Ni3Cd [Pmm2] by LDA (remark: another spin order may be lower) -> magnetic moment per formula unit 0.59 μB
GdSr$_{2}$O$_{4}$ [No. 55] by OFR2 -> magnetic moment per formula unit 6.00 μB
VMnO$_{3}$ [No. 63] by r²SCAN+U -> magnetic moment per formula unit 6.0 μB
rhombohedral KBiP2S6 [R3] by r2SCAN -> magnetic moment per formula unit 0.00 μB